formula  symmetry  theory  remark  result
tetragonal Sc$_{4}$IrIn$_{3}$  #123  r2SCAN  -  D(E$_{F}$) with spin-orbit interaction 0.45 per eV per atom
phosphorene/CdI$_{2}$ vdW heterojunction  -  r2SCAN+rVV10 with HSE06 band edges  this method failed a lab check: barrier for holes  valence band offset (CdI$_{2}$ relative to phosphorene) -1.277 eV